DFT results

compound; space group; functional; energy above the ground-state hull [meV per atom]; cohesive energy per atom [eV per atom]; D_calc [g/cm3]
C26H6F4N4S4; P-1, #2; r2SCAN+rVV10; 400; 5.63; 1.80